At the HSE06 with spin–orbit coupling level, holes in K2ZnGe2O6 (space group C2221) shows a highest power factor over relaxation time (300 K) of 5.2 ×10¹⁰ W/(m K² s), a highest power factor over relaxation time (600 K) of 7.0 ×10¹⁰ W/(m K² s) and a highest power factor over relaxation time (900 K) of 7.5 ×10¹⁰ W/(m K² s).
At the HSE06 level, tetragonal SrCaZn₂Cl₈ (space group I4̄, #82) shows a computed smallest direct gap of 5.941 eV.
According to vdW-DF-cx, hexagonal LaCuPb (space group P6₃mc, #186) (biaxially strained by +1.5% in the (101̄0) plane, cell otherwise fixed) has a density of states within about 0.2 eV of the Fermi level of 0.232 states/eV per atom.
At the r2SCAN+rVV10 level, rhombohedral Na₄Np₃PuTe₈ (space group R3̄m, #166) shows a nearest neighbours (Pu–Te) of 3.15 Å, a nearest neighbours (Np–Te) of 3.16 Å and a nearest neighbours (Na–Te) of 3.23 Å.